According to r²SCAN, YAg₄Au (space group F4̄3m, cubic) has a unit-cell volume (24 atoms) of 460.8 Å³.